compound & symmetry & system & functional & remark & result \\
\hline
Sr-Pt-Cu compound Sr$_3$Pt$_2$Cu$_4$ & C2/m & - & r2SCAN & - & L* 71; CIELAB a* 3; yellowness (b*) -6; chroma C* 6 \\
ScSbTi$_4$O$_{11}$ & Cm & - & r2SCAN+SOC & - & computed VBM–CBM gap 2.0 eV \\
Ca$_2$Sn$_3$O$_8$ (calcium tin oxide) & C2/m & - & r2SCAN & - & ω$_{LO}$,max 661 cm^-1 \\
MgTiIrAl & F-43m & at 300 K & r2SCAN & - & median mean free path (MFP) of heat-conducting phonons 40 nm; median group velocity of heat-carrying phonons 2.9 km s⁻¹; median relaxation time of heat-carrying phonons 15 ps \\
Ni$_3$RuB$_2$ (nickel ruthenium boride) & C2/m & - & r2SCAN & - & EFG V$_{zz}$ (Ru) -2.05 ×10²¹ V/m²; quadrupole asymmetry parameter for ruthenium 0.73; absolute value of eQV_zz/h at the ruthenium nucleus 22.8 MHz; highest pure quadrupole resonance frequency of ruthenium 6.29 MHz \\
Y$_5$Ta$_2$O$_{12}$ (yttrium tantalum oxide) & C2/m & - & r2SCAN & - & L* 39; CIELAB a* -1; yellowness (b*) -3; chroma C* 4 \\
TiAl(101) on YAlO3(001) (orthorhombic perovskite structure) & - & - & r2SCAN+rVV10 with HSE06 band edges & - & n-type Schottky barrier 3.14 eV \\
nickel orthoborate kotoite & - & at 300 K & r2SCAN+U & - & 50% quantile of the κ$_L$-weighted phonon frequency distribution 81 cm^-1; 90% quantile of the κ$_L$-weighted phonon frequency distribution 188 cm^-1 \\
Rb$_2$SiAs$_2$ & Ibam & - & r2SCAN+rVV10 & - & percent change in lattice parameter a per 1% change in volume 0.44; Δb/b (%) per 1% ΔV/V 0.35; % change in c per 1% change in cell volume 0.21 \\
Mg-Ti-Ni compound Mg$_3$TiNi$_2$ & Fd$\bar{3}$m & neutral Ti vacancy (VTi), Ti-rich & r2SCAN & - & formation energy of the unrelaxed defect 3.10 eV \\
BaSrTi$_2$O$_6$ (BST50) & Fm$\bar{3}$m & - & r2SCANh & - & unit-cell edge length a 7.881 angstrom \\
amorphous Sb36Te42Se22 & - & - & r2SCAN+rVV10 & a learned potential made the glass; this method failed its lab check; its conductivities tend to be low & κ$_{AF}$ at 300 K 0.164 W/m·K; thermal diffusivity coefficient at 300 K 0.138 mm²/s \\
Sc$_2$RuGe (scandium ruthenium germanide) & P4/mmm & - & r2SCAN & - & bandwidth of hyperbolic dispersion 0.00 eV; mean interband ε″ (800–2500 nm) 28 \\
C$_4$H$_6$N$_{11}$NaO$_2$ & C2/c & - & r2SCAN+rVV10 shifted to the HSE06 gap & - & threshold energy for direct absorption of 1 per micrometer 4.29 eV; computed energy difference ΔE (absorption onset minus band gap) 0.14 eV; threshold energy for direct absorption of 10 per micrometer 4.36 eV; α at 589 nm (direct transitions only) 0.00 per μm; maximum theoretical PV efficiency for a 0.5-micrometer-thick absorber (direct absorption only) 0.0 % \\
Sr$_2$SnSe$_2$S$_2$ & P2$_1$/m & - & r2SCAN+rVV10 & - & formation energy -1.6 eV/atom \\
K2Ag2ThS4 & C2/m & - & SevenNet-0 (machine-learned potential) & without LO-TO splitting & highest-frequency Γ mode without LO–TO splitting 270 cm^-1 \\
In$_3$Ga$_5$Se$_4$S$_4$ & Pm & - & r2SCAN & - & computed VBM–CBM gap 1.4 eV \\
EuCo$_3$O$_6$ (europium cobalt oxide) & C2/m & - & r2SCAN+U & - & formation energy -1.7 eV/atom \\
Er$_5$Si$_4$ (erbium silicide) & P2$_1$/c & - & r2SCAN & - & ρλ figure of merit along the worst transport axis 146 ×10⁻¹⁶ Ω m²; current spin polarisation P 16 % \\
C$_2$H$_2$ClN$_3$ & Pca2$_1$ & - & r2SCAN+rVV10 shifted to the HSE06 gap & - & refractive index n$_a$ at 589 nm 1.78; b-axis refractive index at 589 nm 1.57; refractive index at 589 nm for light polarized along c 1.87 \\
Ir-Rh-In compound IrRhIn$_2$ & P4/mmm & - & r2SCAN & - & DOS near E$_F$ (about ±0.4 eV) 0.414 states/eV per atom; maximum phonon frequency at Γ (simulation cell) 205.8 cm^-1; alloy formation enthalpy from the Pm$\bar{3}$m parent compounds RhIn and IrIn -9.966 meV atom⁻¹ \\
KTl$_2$TaSe$_4$ (potassium thallium tantalum selenide) & I$\bar{4}$2m & on the lattice of RbTl2TaSe4 & r2SCAN & doubtful & m$_e$* 1.07 m₀ \\
Ba-Ag-Sn compound BaAgSn$_3$ & I4mm & - & PBEsol & - & unit-cell edge length a 4.994 angstrom; cell parameter along the c axis 11.23 angstrom; volumetric mass density 7.133 g/cm^3; mean distance to the closest neighbouring atom 2.938 angstrom \\
Ca-Au-In compound Ca$_2$Au$_7$In & P$\bar{4}$m2 & - & r2SCAN & - & L* 81; CIELAB a* 3; yellowness (b*) 12; chroma C* 13 \\
SnTeSe$_4$ & C2/m & at 600 K & r2SCAN+rVV10 & - & intragrain lattice thermal conductivity along a for a grain size of 100 nm 0.44 W/m·K; lattice thermal conductivity κ$_L$ of an individual 100 nm crystallite along the b axis 2.2 W/m·K; lattice thermal conductivity κ$_L$ of an individual 100 nm crystallite along the c axis 2.0 W/m·K \\
VTcO4 & I41md & - & r2SCANh & - & computed smallest direct band-gap energy E$_g$,dir 1.26 eV; volumetric mass density 5.69 g/cm^3; decomposition energy (negative if stable) -4 meV atom⁻¹ \\
Mg-Sc-Ga compound MgScGa$_2$ & P4/mmm & - & LDA & - & DOS near E$_F$ (about ±0.2 eV) 0.294 states/eV per atom \\
Rh-Cu-Ga compound Rh$_2$CuGa & P4/mmm & - & r2SCAN & - & shear modulus 75.2 GPa; Young's modulus E 202 GPa; Poisson's ratio (μ) 0.34; volumetric mass density 10.8 g/cm^3; incompressibility K 215 GPa; Ranganathan–Ostoja-Starzewski anisotropy index 1.7 \\
NaCeAgSe$_3$ (sodium cerium silver selenide) & P2$_1$/m & - & r2SCAN+rVV10 & - & E$_{hull}$ 45 meV atom⁻¹; atomisation energy per atom 4.09 eV/atom; volumetric mass density 5.51 g/cm^3 \\
Li$_2$YScGe$_2$ (lithium yttrium scandium germanide) & P$\bar{4}$m2 & - & HSE06 & - & computed VBM–CBM gap 0.0 eV \\
Rh-In compound Rh$_7$In & Fm$\bar{3}$m & - & the RPA on the volume (on r2SCAN's orbitals) & - & RPA equilibrium volume 14.41 Å³ per atom \\
Y2Pd3ZnSi4 & P-4m2 & - & PBEsol & - & formation energy -0.9 eV/atom \\